Calculated properties

formula & symmetry & case & theory & remark & result \\
\hline
ordered ZnGeAs$_{1.5}$P$_{0.5}$ & C2 & C substituting for P & r2SCAN with HSE06 band edges & - & acceptor ionization energy (0/1−) 0.02 eV; charge-state transition level (0/1−) under the CBM 1.33 eV \\
ordered Hf$_{0.5}$Zr$_{0.5}$O$_{2}$ & Pc & complex formed by La substituting for Zr and W substituting for Hf, ordered alloy & r²SCAN & some electrons of La_Zr–W_Hf(-5) may be the host's own; La_Zr–W_Hf(-5) may not be converged; La_Zr–W_Hf(-7) may not be converged; some electrons of La_Zr–W_Hf(-7) may be the host's own; the host may rearrange around La_Zr–W_Hf(-7) & charge-state transition level (5−/7−) referenced to the VBM 4.77 eV \\
Ag$_{2}$SeF$_{6}$ & P4$_{2}$/mnm & Ag vacancy & HSE06 & further charges may be stable; By its imaginary polar vibration the perfect crystal would distort at 0 K, and these numbers are for the undistorted form & acceptor ionization energy (0/1−) 1.48 eV; charge-state transition level (0/1−) under the CBM 2.69 eV \\
NbCa$_{2}$N$_{3}$ & C2/c & N vacancy, at (0.14, 0.44, 0.06), Wyckoff 8f & DD-RSH-CAM & further charges may be stable & charge-state transition level (3+/2+) referenced to the VBM 0.77 eV; charge-state transition level (3+/2+) under the CBM 1.73 eV; charge-state transition level (2+/1+) referenced to the VBM 1.46 eV; charge-state transition level (2+/1+) under the CBM 1.04 eV \\
GaAlN2 & I-42d & Ga vacancy & r2SCAN with HSE06 band edges & - & charge-state transition level (2−/3−) referenced to the VBM 3.16 eV; charge-state transition level (2−/3−) under the CBM 1.07 eV \\
barium telluride (BaTe) & P6$_{3}$/mmc & N substituting for Te & HSE06 & - & charge-state transition level (2+/1+) referenced to the VBM 0.01 eV; charge-state transition level (2+/1+) under the CBM 1.99 eV \\
β-Ge3N4 & P63/m & Si on N's site, site 6h at 0.33 0.3 0.25 & r2SCAN with HSE06 band edges & - & charge-state transition level (2+/1+) referenced to the VBM 1.26 eV; charge-state transition level (2+/1+) under the CBM 2.44 eV; charge-state transition level (1+/0) referenced to the VBM 2.89 eV; donor ionization energy (1+/0) 0.81 eV; acceptor ionization energy (0/1−) 3.23 eV; charge-state transition level (0/1−) under the CBM 0.47 eV \\
rhombohedral gallium fluoride & - & O substituting for F & DD-RSH-CAM & - & charge-state transition level (1+/0) referenced to the VBM 5.23 eV; donor ionization energy (1+/0) 6.85 eV; acceptor ionization energy (0/1−) 8.14 eV; charge-state transition level (0/1−) under the CBM 3.94 eV \\
CaSnO3 & Pnma & interstitial O & HSE06 & - & charge-state transition level (2+/0) referenced to the VBM 1.05 eV; charge-state transition level (2+/0) under the CBM 3.14 eV; charge-state transition level (0/2−) referenced to the VBM 3.45 eV; charge-state transition level (0/2−) under the CBM 0.74 eV \\
Ag2In2Te3S & C2 & Ag vacancy & DD-RSH-CAM & - & acceptor ionization energy (0/1−) 0.04 eV; charge-state transition level (0/1−) under the CBM 1.28 eV \\
chalcopyrite CuAlS2 & I-42d & Mg on Cu's site & HSE06 & - & charge-state transition level (1+/1−) referenced to the VBM 2.66 eV; charge-state transition level (1+/1−) under the CBM 0.50 eV \\
ordered ZnGeAs$_{0.5}$P$_{1.5}$ & C2 & Al substituting for Zn & r2SCAN with HSE06 band edges & - & charge-state transition level (1+/0) referenced to the VBM 1.76 eV; donor ionization energy (1+/0) 0.03 eV \\
amorphous ZrO2 & - & Sb on Zr's site, mean over sites & r²SCAN & the same calculation in HSE06 failed its lab check; a learned potential made the glass & charge-state transition level (1+/0) referenced to the VBM 2.97 eV; acceptor ionization energy (0/1−) 1.86 eV; charge-state transition level (1+/1−) referenced to the VBM 2.41 eV \\
CdSiAsP & I2$_{1}$2$_{1}$2$_{1}$ & Li substituting for Cd & HSE06 & - & charge-state transition level (1+/0) referenced to the VBM 0.01 eV; donor ionization energy (1+/0) 1.84 eV; acceptor ionization energy (0/1−) 0.03 eV; charge-state transition level (0/1−) under the CBM 1.82 eV \\
ordered AgAlTe$_{1.5}$S$_{0.5}$ & C2 & N substituting for Te, 2a site at (0, 0.7, 0) & HSE06 & - & acceptor ionization energy (0/1−) 0.07 eV; charge-state transition level (0/1−) under the CBM 2.09 eV \\
α-TiY$_{2}$O$_{5}$ & - & O vacancy, on the 4c site with fractional coordinates (0.27, 0.25, 0.38) & DD-RSH-CAM & further charges may be stable & charge-state transition level (2+/1+) referenced to the VBM 4.66 eV; charge-state transition level (2+/1+) under the CBM 2.25 eV; charge-state transition level (1+/0) referenced to the VBM 4.85 eV; donor ionization energy (1+/0) 2.06 eV \\